Simulation summary

Task: estimate the r2SCAN with HSE06 band edges result for Sr vacancy in Ba6SrZr(BO3)6 (R-3) (in the growth that favours it most) (remark: further charges may be stable).
Answer: defect formation energy at the valence band maximum (q = 0) 4.84 eV, defect formation energy at the valence band maximum (q = -1) 5.27 eV and defect formation energy at the valence band maximum (q = -2) 7.03 eV

Q: What does r2SCAN with HSE06 band edges give for Cu_Mg in beta-magnesium pyrophosphate (in the growth regime where the defect forms most readily)?
A: The defect formation energy at the valence band maximum (q = 0) is 0.31 eV and the defect formation energy at the valence band maximum (q = -1) is 4.38 eV.

Q: What does r2SCAN with HSE06 band edges give for H_i in triclinic ruthenium tetraphosphide (in the growth regime where the defect forms most readily)?
A: The defect formation energy at the valence band maximum (q = +1) is 0.75 eV and the defect formation energy at the valence band maximum (q = -1) is 3.26 eV.

Q: What does r2SCAN+rVV10 with HSE06 band edges give for N_Te in hexagonal barium telluride (P63/mmc) (in the growth regime where the defect forms most readily) (remark: further charges may be stable)?
A: The defect formation energy at the valence band maximum (q = +2) is 1.37 eV, the defect formation energy at the valence band maximum (q = +1) is 1.36 eV and the defect formation energy at the valence band maximum (q = -1) is 3.88 eV.

Task: estimate the r2SCAN with HSE06 band edges result for Ge_i in monoclinic Al4GeO8 (C2/m) (in the growth regime where the defect forms most readily) (remark: further charges may be stable).
Answer: defect formation energy at the valence band maximum (q = +4) -6.01 eV, defect formation energy at the valence band maximum (q = +3) -3.96 eV, defect formation energy at the valence band maximum (q = +2) -2.95 eV, defect formation energy at the valence band maximum (q = +1) 1.32 eV and defect formation energy at the valence band maximum (q = 0) 4.94 eV

Task: estimate the r2SCAN with HSE06 band edges result for Lu vacancy in Lu2O2(O2) (C2/m) (in equilibrium with the phases into which the crystal would decompose) (remark: further charges may be stable).
Answer: defect formation energy at the valence band maximum (q = -2) 6.74 eV and defect formation energy at the valence band maximum (q = -3) 9.09 eV

Task: estimate the r2SCAN+rVV10 with HSE06 band edges result for Zn on In's site in AgMg2InTe4 (I-42m) (in the growth that favours it most).
Answer: defect formation energy at the valence band maximum (q = 0) 1.20 eV and defect formation energy at the valence band maximum (q = -1) 1.35 eV

Q: What does r2SCAN+rVV10 with HSE06 band edges give for Sb_Sn in tetragonal Sn2CdBeAs4 (I-4) (Wyckoff 2d, x = 0, y = 0.5, z = 0.75, most favourable chemical potentials for this defect)?
A: The defect formation energy at the valence band maximum (q = +1) is 0.17 eV, the defect formation energy at the valence band maximum (q = 0) is 1.00 eV and the defect formation energy at the valence band maximum (q = -1) is 2.53 eV.

Task: estimate the r2SCAN with HSE06 band edges result for Al_Si in melilite-type strontium zinc silicate (in the growth regime where the defect forms most readily) (remark: further charges may be stable).
Answer: defect formation energy at the valence band maximum (q = +1) 1.89 eV, defect formation energy at the valence band maximum (q = 0) 1.60 eV and defect formation energy at the valence band maximum (q = -1) 3.19 eV

Task: estimate the r2SCAN with HSE06 band edges result for As_Sb in tetragonal GaIr2Nb2Sb (I-42d) (in the growth regime where the defect forms most readily).
Answer: defect formation energy at the valence band maximum (q = 0) 0.12 eV

Task: estimate the r2SCAN with HSE06 band edges result for interstitial O in NdOCl (P4/nmm) (in the growth that favours it most).
Answer: defect formation energy at the valence band maximum (q = +2) 1.24 eV, defect formation energy at the valence band maximum (q = +1) 2.66 eV, defect formation energy at the valence band maximum (q = 0) 2.63 eV, defect formation energy at the valence band maximum (q = -1) 5.80 eV and defect formation energy at the valence band maximum (q = -2) 9.18 eV

Q: What does r2SCAN with HSE06 band edges give for H_i in monoclinic PbCsAsO4 (P21/m) (in the growth regime where the defect forms most readily) (remark: further charges may be stable)?
A: The defect formation energy at the valence band maximum (q = +1) is -1.51 eV, the defect formation energy at the valence band maximum (q = 0) is 2.27 eV and the defect formation energy at the valence band maximum (q = -1) is 4.92 eV.

Q: What does r2SCAN with HSE06 band edges give for Ga_i in defect chalcopyrite zinc gallium selenide (in the growth regime where the defect forms most readily)?
A: The defect formation energy at the valence band maximum (q = +2) is -0.39 eV, the defect formation energy at the valence band maximum (q = +1) is 0.90 eV and the defect formation energy at the valence band maximum (q = 0) is 3.35 eV.

Q: What does r2SCAN with HSE06 band edges give for Zr_i in orthorhombic ZrSr2O4 (Pbam) (in the growth regime where the defect forms most readily) (remark: further charges may be stable)?
A: The defect formation energy at the valence band maximum (q = +3) is -6.84 eV, the defect formation energy at the valence band maximum (q = +2) is -3.78 eV, the defect formation energy at the valence band maximum (q = +1) is 0.11 eV and the defect formation energy at the valence band maximum (q = 0) is 4.38 eV.

Q: What does r2SCAN+rVV10 with HSE06 band edges give for Hf on Mo's site in 2H-MoS2 (P63/mmc) (in the growth that favours it most)?
A: The defect formation energy at the valence band maximum (q = +1) is 2.50 eV, the defect formation energy at the valence band maximum (q = 0) is 1.67 eV, the defect formation energy at the valence band maximum (q = -1) is 2.02 eV and the defect formation energy at the valence band maximum (q = -2) is 2.80 eV.

Q: What does r2SCAN with HSE06 band edges give for Cr_Nb in orthorhombic Pd3Nb2Se8 (Pbam) (in the growth regime where the defect forms most readily)?
A: The defect formation energy at the valence band maximum (q = +1) is 0.98 eV, the defect formation energy at the valence band maximum (q = 0) is 0.86 eV and the defect formation energy at the valence band maximum (q = -1) is 1.71 eV.

Q: What does r2SCAN with HSE06 band edges give for V_F in rhombohedral barium hexafluoroplumbate (R-3) (in the growth regime where the defect forms most readily)?
A: The defect formation energy at the valence band maximum (q = +1) is -2.09 eV, the defect formation energy at the valence band maximum (q = 0) is 1.66 eV and the defect formation energy at the valence band maximum (q = -1) is 5.63 eV.

Task: estimate the r2SCAN+rVV10 with HSE06 band edges result for Li on Cd's site in CdZn4Te4Se (Imm2) (in the growth that favours it most).
Answer: defect formation energy at the valence band maximum (q = 0) 0.82 eV and defect formation energy at the valence band maximum (q = -1) 0.86 eV